Computed values

rhombohedral La$_3$Rh$_7$Sn$_2$ (#166) by r2SCAN → real relative permittivity (n² − k²) at 633 nm -4.4, ε″(633 nm) 24
orthorhombic ordered Mg$_{0.5}$Zn$_{0.5}$Se (#26) by r2SCAN → average volume per atom 24.5 Å^3/atom
orthorhombic HfTa$_2$C (#65) by r2SCAN, for the best-conducting or the mean polarisation (remark: above a zero of ε1 at 1.74 eV that is too damped to count) → energy of the lowest-lying plasmon mode for the most conducting or the mean polarization 20.26 eV
triclinic RbRuBrCl$_6$ (#1) by r2SCAN+rVV10 shifted to the HSE06 gap → calculated absorption onset relative to the band gap 0.00 eV, optical absorption edge at 10 μm⁻¹ (direct transitions only) 2.75 eV, absorption coefficient at 589 nm from direct transitions 3.8 per μm, ideal PCE at 0.5 μm absorber thickness (direct transitions only) 24.0 %
orthorhombic SrV$_{10}$O$_{15}$ (#64) by r2SCAN+U (remark: without LO-TO splitting) → top zone-centre optical mode 660 cm⁻¹
monoclinic ordered HfS$_{1.5}$Se$_{0.5}$ (#12) by r2SCAN+D3(BJ) → formation energy per atom -1.80 eV atom⁻¹
monoclinic Li$_4$CoFe$_3$(PO$_4$)$_4$ (#6) by r2SCAN+U → electron m* (∥ b) 15 m₀
amorphous 69.1SiO$_2$–23.5Al$_2$O$_3$–7.4CaO (mol%) by r2SCAN+rVV10 (remark: a learned potential made the glass) → mass per unit volume 2.44 g cm⁻³
orthorhombic Ag$_2$ZnSnTe$_2$S$_2$(010) (#42), outermost layer ZnSnS$_2$, subsurface Te and, on the other side, outermost layer Te, subsurface 2 Ag by r2SCAN+rVV10 → mean surface excess energy per unit area 0.39 J/m², directionally averaged mean tensile surface stress f 1.2 N/m
monoclinic ordered Ba$_{0.6}$Sr$_{0.4}$TiO$_3$ (#12) by r2SCAN+D3 → formation energy per atom -3.47 eV atom⁻¹
monoclinic MgWSe$_4$ (#13) by PET-OMat-S (machine-learned potential) → average volume per atom 24.2 Å^3/atom
Be2AsN3 (Imm2) by HSE06 → formation energy per atom -0.61 eV atom⁻¹